r2SCAN+rVV10 gives the 189Os Mössbauer spectrum of OsTe2Cl12 [P-1] an Os Mössbauer isomer shift with respect to the ¹⁸⁹Ir source of 0.92 mm/s.